With r2SCAN with HSE06 band edges, we obtain for Nᵢ in alpha-Al₂O₃ (remark: further charges may be stable) a (0/−1) level relative to the valence band maximum of 3.96 eV and a (0/−1) level's depth below the conduction band minimum of 4.14 eV.

With r²SCAN, we obtain for Sc₃AlO in P6₃/mmc, No. 194 a ratio of absorption cross-section to particle volume for a small sphere suspended in water at wavelengths of 400 to 700 nm of 19 μm²/μm³ and a ratio of absorption cross-section to particle volume for a small sphere suspended in water at wavelengths of 700 to 1350 nm of 6.4 μm²/μm³.

Calculations on CaAgBiTe₃ in P2₁/m, No. 11 with r2SCAN shifted to the HSE06 gap+SOC yield a n(0) of 3.89, a high-frequency relative permittivity of 15.1, a n at 589 nm of 4.11, a static electronic birefringence of 0.280, a Δn(589 nm) of 0.653 and a photon energy at which the direct absorption coefficient reaches 1 μm⁻¹ of 0.87 eV.

Calculations on CuPd2Te6 in P-31m with r2SCAN+rVV10 yield an average imaginary part of the interband relative permittivity (800–2500 nm) of 61.

Calculations on Ta₂V₄In₃C₃ in C2/c, No. 15 with r²SCAN yield a total magnetic moment per atom of 0.00 μ_B/atom.

With TASK, we obtain for AlSnF5 in P21 a calculated min. direct gap minus Eg (TASK mGGA) of 0.03 eV.

Calculations on Mn₅S₈ in C2/m, No. 12 with r²SCAN yield an elastic stiffness constant C46 of 0.1 GPa.

Calculations on Ag₂HfF₆ in P4₂/mnm, No. 136 with r²SCAN yield a crystal density of 5.62 g/cm^3.

With GGA-PBEsol, we obtain for SrCdS2O8 in R-3 (on the lattice of SrMgS2O8) a minimum optical phonon frequency ω_min at the Γ point (imaginary modes negative) of 89.06 cm⁻¹, a mean electronic dielectric constant ε∞ of 3.107, a zero-frequency electronic refractive index (directional average) of 1.763 and an optical anisotropy Δn (ne − no) of -0.013.

Calculations on In₅AlP₄As₂ in P3m1, No. 156 (biaxially strained by +1.6% in the (0001) plane) with r²SCAN yield a minimum optical phonon frequency ω_min at the Γ point (imaginary modes negative) of 33.63 cm⁻¹.

With r²SCAN, we obtain for Mg₂NiIn₃ in Cmcm, No. 63 a modulus of the nickel nuclear quadrupole coupling e²Qq/h of 4.88 MHz and a highest nuclear quadrupole resonance frequency of nickel of 2.57 MHz.

Calculations on C₂₂H₂₄CuN₄O₄ in P1̄, No. 2 with r2SCAN+rVV10 yield an EFG tensor eigenvalue Vzz for Cu of -5.39 ×10²¹ V/m², an asymmetry parameter of the electric field gradient at Cu of 0.86, a modulus of the copper nuclear quadrupole coupling e²Qq/h of 28.6 MHz and a highest nuclear quadrupole resonance frequency of copper of 16.0 MHz.

With r²SCAN, we obtain for BeCdGe2As4 in I-4 (at 600 K) a lattice thermal conductivity κL of an individual 100 nm crystallite along the a axis of 3.5 W/m-K, a phonon thermal conductivity in the b direction inside one 100 nm grain of 3.5 W/m-K and a lattice thermal conductivity κL of an individual 100 nm crystallite along the c axis of 2.6 W/m-K.

Calculations on CsCl-type LaIn in Pm3̄m, No. 221 with r²SCAN yield an average on-site IFC (La) of 72 N/m and an average on-site IFC (In) of 55 N/m.

Calculations on negative charge carriers (e⁻) in HfCoP in Pnma, No. 62 with r2SCAN+SOC (remark: The undoped crystal's own electrons and holes change the coefficient by 10 μV/K or more up to 10²⁰ per cm³ at 300 K, up to 10²¹ at 600 K and up to 10²¹ at 900 K, and the second set's often at heavier doping and lower temperature too. Those values hang on the overlap, and on giving electrons and holes the same relaxation time. r2SCAN can close a real gap. HSE06 gives these bands no gap) yield a thermopower at 900 K for a doping level of 1e+18 cm⁻³ of -39 uV/K, a thermopower at 900 K for a doping level of 1e+19 cm⁻³ of -39 uV/K, a thermopower at 900 K for a doping level of 1e+20 cm⁻³ of -44 uV/K and a thermopower at 900 K for a doping level of 1e+21 cm⁻³ of -69 uV/K.

Calculations on Mn₂Al₃ in I4/mmm, No. 139 with AM05 yield a total magnetic moment per atom of 0.55 μ_B/atom.

With r²SCAN, we obtain for Co3Ga2Ge in Cmmm (+3.6% shear strain between [100] and [001]) a calculated band gap of 0.00 eV.

With PET-MAD-S 1.6 (machine-learned potential), we obtain for Ru (uniaxial [11̄00] strain of -1%) an E(ε) − E(0) of 1.715 meV per atom and a tension-positive uniaxial stress of -4.050 GPa.

With r2SCAN+rVV10 with HSE06 band edges, we obtain for interstitial H in dehydroxylated pyrophyllite (Al2Si4O11) in P-1 (in the growth that favours it most) a defect formation energy of the +1 charge state for EF at the valence band edge of -1.91 eV and a defect formation energy of the -1 charge state for EF at the valence band edge of 5.71 eV.

Calculations on Ca₂Mg₃In₂ in C2/m, No. 12 with r²SCAN yield a DOS at EF of 0.39 per eV per atom.

With r²SCAN, we obtain for Ba8Ta7O24 in P3m1 an ωp of 1.12 eV, a Fermi velocity vF (rms) of 2.49 ×10⁵ m/s, a ρ0λ product of 109 ×10⁻¹⁶ Ω m², a minimum unscreened plasma frequency of 0.04 eV, a largest intraband plasma frequency of 1.37 eV and a resistivity × MFP along the best axis of 72.6 ×10⁻¹⁶ Ω m².

Calculations on Mg₃FeAl₉Si₅ in P6̄2m, No. 189 with r²SCAN yield an average on-site IFC (Mg) of 55 N/m, an average on-site IFC (Fe) of 285 N/m, an average on-site IFC (Al) of 109 N/m and an average on-site IFC (Si) of 118 N/m.

Calculations on K₂AcLaS₄ in P2/m, No. 10 with r²SCAN yield a calculated largest energy gap near the Fermi level of 3.100 eV and a calculated E_gap (HOMO-LUMO) of 3.100 eV.

Calculations on a rhombohedral LaAlO₃(101̄4)/InGaSb₂(100) [zincblende (110)] heterostructure with r2SCAN+rVV10 with HSE06 band edges yield a valence band lineup (LaAlO₃ measured from InGaSb₂) of -3.82 eV and a conduction band lineup (LaAlO₃ measured from InGaSb₂) of 1.31 eV.